Crystal, Symmetry, Case, Theory, Remark, Result
"Sn(100) deposited on TiSi₂(021) (Cmcm), fit 4", -, -, r2SCAN+rVV10, -, interface separation energy 1.43 J/m²; shortest distance across the interface 2.66 Å; Φ(Sn) − Φ(TiSi₂) -0.930 eV
AlNbO4, P21212, "(010) surface, 9.9 Å film", SCAN, doubtful: it includes the strain energy of another functional's geometry, surface formation energy 1.34 J/m²
Ni₃Rh₂O₆, #12, -, r2SCAN+U, -, "highest magnetic moment on any atom 1.69 Bohr magnetons; magnetization 0.00 T; lowest energy among non-FM spin configurations, referenced to FM -38.6 meV per magnetic atom"
La₂CCl, #166, -, BEEF-vdW, -, (ρλ)_ab 15.80 10⁻¹⁶ Ω m²; out-of-plane (c-axis) ρλ product 89.22 10⁻¹⁶ Ω m²